{"compound": "I-4 Cu2ZnSnS4(001) with a R-3m RbNdO2(10-14) overlayer", "method": "r²SCAN+rVV10", "shortest distance across [Å]": 1.95}
{"compound": "I-42m Cu2CdSnS4(001) with a P-3m1 SiTe2(01-11) overlayer", "method": "r²SCAN+rVV10", "shortest distance across [Å]": 2.62, "interface dipole [eV]": -0.53}
{"compound": "F-43m SiC(100) with a P4_2/mnm SnO2(100) overlayer, fit 2", "method": "r²SCAN+rVV10", "shortest distance across [Å]": 1.52}
{"compound": "Fm-3m Mg2Si(111) with a Cmcm ZrSi2(001) overlayer", "method": "r²SCAN+rVV10", "shortest distance across [Å]": 2.55, "interface dipole [eV]": 1.23}
{"compound": "P-3m1 CaMg2Sb2(0001) with a Pm-3m LaMg(100) overlayer", "method": "r²SCAN+rVV10", "shortest distance across [Å]": 3.12, "interface dipole [eV]": -0.240}
{"compound": "Fd-3m Si(111) on P-3m1 La2O3(0001)", "method": "r²SCAN+rVV10", "shortest distance across [Å]": 1.71}
{"compound": "Fd-3m ZrMo2(110) on F-43m InP(110)", "method": "r²SCAN+rVV10", "shortest distance across [Å]": 2.29, "interface dipole [eV]": -0.980}
{"compound": "P-3m1 Sb2Te(0001) on R-3 CaPtF6(01-12)", "method": "r²SCAN+rVV10", "shortest distance across [Å]": 2.85, "interface dipole [eV]": -0.52}
{"compound": "C2/c MgGeO3(010) on Cc BiScO3(010)", "method": "r²SCAN+rVV10", "shortest distance across [Å]": 1.76}
{"compound": "Fm-3m Al(111) on C2/c ZnSiO3(100)", "method": "r²SCAN+rVV10", "shortest distance across [Å]": 1.73, "interface dipole [eV]": 0.502}
{"compound": "P63/mmc Mg(10-11) on P2/c MgWO4(110)", "method": "r²SCAN+rVV10", "shortest distance across [Å]": 1.93, "interface dipole [eV]": -1.15}
{"compound": "Pnma LaScO3(100) with a Pm-3m NiAl(110) overlayer", "method": "r²SCAN+rVV10", "shortest distance across [Å]": 1.82, "interface dipole [eV]": 1.43}
{"compound": "Pca2_1 ZrO2(100) with a P6_3/mmc Lu(10-10) overlayer", "method": "r²SCAN+rVV10", "shortest distance across [Å]": 2.03, "interface dipole [eV]": -0.333}
{"compound": "Cmc2_1 K2Se3(110) with a P-6m2 WC(11-20) overlayer", "method": "r²SCAN+rVV10", "shortest distance across [Å]": 2.46, "interface dipole [eV]": 0.45}
{"compound": "Pnma GeS(100) with a P3_221 SiO2(01-11) overlayer", "method": "r²SCAN+rVV10", "shortest distance across [Å]": 1.82}
{"compound": "Fm-3m ZrO2(111) with a Pbam Y4C5(100) overlayer", "method": "r²SCAN+rVV10", "shortest distance across [Å]": 2.41, "interface dipole [eV]": 0.28}
{"compound": "C2/c Y2SiO5(11-1) with a P6_3/mmc Ru(10-11) overlayer, fit 2", "method": "r²SCAN+rVV10", "shortest distance across [Å]": 2.03, "interface dipole [eV]": 1.93}
{"compound": "Pm-3m Ba3SnO(100) on Pbam PbZrO3(001)", "method": "r²SCAN+rVV10", "shortest distance across [Å]": 2.04, "interface dipole [eV]": 0.13}
{"compound": "C2/m Pt3Si(10-1) on Pnma MoO3(100)", "method": "r²SCAN+rVV10", "shortest distance across [Å]": 1.61, "interface dipole [eV]": -1.41}
{"compound": "P2_1/c TaON(100) with a P3_221 SiO2(10-10) overlayer", "method": "r²SCAN+rVV10", "shortest distance across [Å]": 1.64}
{"compound": "P2/c GdTaO4(010) with a Fm-3m Au(111) overlayer", "method": "r²SCAN+rVV10", "shortest distance across [Å]": 2.50, "interface dipole [eV]": 0.523}
{"compound": "Fm-3m CaO(100) with a Fm-3m Ir(111) overlayer", "method": "r²SCAN+rVV10", "shortest distance across [Å]": 2.32, "interface dipole [eV]": 2.93}
{"compound": "I-42d MgSiAs2(001) with a C2/m BiS2(10-1) overlayer", "method": "r²SCAN+rVV10", "shortest distance across [Å]": 2.16}
{"compound": "P63/mmc Ru(0001) on P212121 BeO2H2(101)", "method": "r²SCAN+rVV10", "shortest distance across [Å]": 2.15, "interface dipole [eV]": 1.56}